Simulation summary

Ge2 S5 Sn1 Te1 (P1, triclinic); LDA; conventional cell volume (9 atoms) 189.5 Å³
Al1 Cl1 O1 (Pmmn, orthorhombic); PET-OMat-S+D3(BJ) (machine-learned potential); conventional cell volume (6 atoms) 89.21 Å³
calcium bismuth oxide (CaBi<sub>2</sub>O<sub>4</sub>) (Fd-3m, cubic); PBE; conventional cell volume (Z = 8) 1004 Å³; volume per atom 17.93 Å³
lithium rhodium tin oxide (LiRhSnO<sub>4</sub>) (Imma, orthorhombic); r2SCAN; conventional cell volume (Z = 4) 327.3 Å³
Pb5 S4 Te1 (I4/m, tetragonal); PET-OMat-S (machine-learned potential); conventional cell volume (20 atoms) 576.3 Å³
sodium beryllium phosphide (NaBeP) (P4/nmm, tetragonal); r²SCAN+D3(BJ)-ATM; conventional cell volume (6 atoms) 92.40 Å³; volume per atom 15.40 Å³
GaAl2N3 (Cc); PBEsol; conventional cell volume (24 atoms) 258.4 Å³; volume per atom 10.77 Å³
In1 Si1 (I-4m2, tetragonal); PW91; conventional cell volume (Z = 2) 86.47 Å³
As1 In2 P1 (P-4m2, tetragonal); r2SCAN; conventional cell volume (4 atoms) 108.3 Å³; volume per atom 27.07 Å³
H1 Li1 O4 W1 (P-1, triclinic); r2SCAN; conventional cell volume 162.1 Å³; number of atoms in the cell 14; volume per atom 11.58 Å³
Ag23 Ba1 Cd1 F48 Ni7 (P-1, triclinic); r²SCAN+U; conventional cell volume (Z = 1) 1105 Å³; volume per atom 13.81 Å³
C2 P1 Si1 Zr4 (P-6m2, hexagonal); r2SCAN; conventional cell volume (8 atoms) 128.4 Å³
Ca4PrTb3Al4Te16 (P1); r²SCAN+rVV10; conventional cell volume (Z = 1) 989.8 Å³
WC-type NbN (P-6m2); PBE; conventional cell volume 21.73 Å³; number of formula units Z 1; volume per atom 10.87 Å³
1T-RhTe<sub>2</sub>; PBE+D3(BJ); conventional cell volume 69.71 Å³; number of atoms in the cell 3; volume per atom 23.24 Å³
PbZrO3 (Amm2); r2SCAN; conventional cell volume (10 atoms) 146.9 Å³; volume per atom 14.69 Å³